Formula, Symmetry, Functional, Result
SrSmInBr₆, P3̄1c, r2SCAN+rVV10, minimum Sm–Br interatomic distance 2.86 Å; minimum Sr–Br interatomic distance 3.03 Å; minimum In–Br interatomic distance 3.26 Å
In₆SnBi, P4/mmm, r2SCAN meta-GGA, nearest-neighbour spacing d(In–In) 3.18 Å; minimum In–Bi interatomic distance 3.21 Å; minimum In–Sn interatomic distance 3.21 Å
PtTeS, C2/m, r2SCAN+rVV10, minimum Pt–S interatomic distance 2.43 Å; minimum Pt–Te interatomic distance 2.64 Å
Ba3CaMo2O9, C2, r2SCAN+U, minimum Mo–O interatomic distance 1.87 Å; minimum Ca–O interatomic distance 2.24 Å; minimum Ba–O interatomic distance 2.81 Å
Li₃AgPu₂S₆, C2/m, r2SCAN meta-GGA, minimum Li–S interatomic distance 2.60 Å; minimum Pu–S interatomic distance 2.68 Å; minimum Ag–S interatomic distance 2.79 Å
Dy₂Mo₃O₁₀(SeO₃)₂·H₂O, P2₁/m, r2SCAN meta-GGA, minimum H–O interatomic distance 0.98 Å; minimum Se–O interatomic distance 1.68 Å; minimum Mo–O interatomic distance 1.73 Å; minimum Dy–O interatomic distance 2.16 Å
Sc6PtGa5, Cmmm, r2SCAN meta-GGA, minimum Sc–Pt interatomic distance 2.85 Å; minimum Sc–Ga interatomic distance 2.87 Å
Sm₂Te₅, Cmcm, r2SCAN+rVV10, nearest-neighbour spacing d(Te–Te) 3.10 Å; minimum Sm–Te interatomic distance 3.20 Å
B2 YbCd, -, r2SCAN meta-GGA, minimum Yb–Cd interatomic distance 3.24 Å
SrMg11Au, C2/m, r2SCAN meta-GGA, minimum Mg–Au interatomic distance 2.85 Å; nearest-neighbour spacing d(Mg–Mg) 2.89 Å; minimum Sr–Mg interatomic distance 3.64 Å
PbInSnBr₅, C2/c, r2SCAN+rVV10, minimum Sn–Br interatomic distance 2.73 Å; minimum Pb–Br interatomic distance 3.00 Å; minimum In–Br interatomic distance 3.07 Å
La₃Rh₃Te₄, I4̄3d, r2SCAN meta-GGA, minimum Rh–Te interatomic distance 2.76 Å; minimum La–Rh interatomic distance 3.05 Å
TaW₆Mo, P4/mmm, r2SCAN meta-GGA, minimum W–Mo interatomic distance 2.74 Å; nearest-neighbour spacing d(W–W) 2.74 Å; minimum Ta–W interatomic distance 2.76 Å
AgCu4(AsO4)3, C2/c, r2SCAN meta-GGA, minimum As–O interatomic distance 1.68 Å; minimum Cu–O interatomic distance 1.91 Å; minimum Ag–O interatomic distance 2.50 Å
Ca₂Ag₃AsO₆, C2/m, r2SCAN meta-GGA, minimum As–O interatomic distance 1.86 Å; minimum Ag–O interatomic distance 2.07 Å; minimum Ca–O interatomic distance 2.32 Å
ZrAs₂O₇, C2/c, r2SCAN meta-GGA, minimum As–O interatomic distance 1.66 Å; minimum Zr–O interatomic distance 2.06 Å
Ba₂Pd₄ZnIn₃, P4̄m2, r2SCAN meta-GGA, minimum Pd–In interatomic distance 2.69 Å; minimum Pd–Zn interatomic distance 2.69 Å; minimum Ba–Pd interatomic distance 3.50 Å
CaLa₂Mg₉, R3̄m, r2SCAN meta-GGA, nearest-neighbour spacing d(Mg–Mg) 3.05 Å; minimum Ca–Mg interatomic distance 3.56 Å; minimum La–Mg interatomic distance 3.59 Å
C₁₄H₁₄Cl₂Zr, C2/c, r2SCAN+rVV10, minimum C–H interatomic distance 1.08 Å; nearest-neighbour spacing d(C–C) 1.33 Å; minimum Zr–Cl interatomic distance 2.46 Å
FeSb₂O₆, P4₂/mnm, r2SCAN+U, minimum Sb–O interatomic distance 1.99 Å; minimum Fe–O interatomic distance 2.07 Å
Cu, -, r2SCAN meta-GGA, nearest-neighbour spacing d(Cu–Cu) 2.53 Å
Mg₂MoNi₉, R3m, r2SCAN meta-GGA, nearest-neighbour spacing d(Ni–Ni) 2.41 Å; minimum Mo–Ni interatomic distance 2.52 Å; minimum Mg–Ni interatomic distance 2.55 Å
Mg₂Rh₅SnSi₂, P4/mbm, r2SCAN meta-GGA, minimum Rh–Si interatomic distance 2.34 Å; minimum Rh–Sn interatomic distance 2.71 Å; minimum Mg–Si interatomic distance 2.72 Å
CaY2S4, Cmcm, r2SCAN meta-GGA, minimum Y–S interatomic distance 2.67 Å; minimum Ca–S interatomic distance 2.77 Å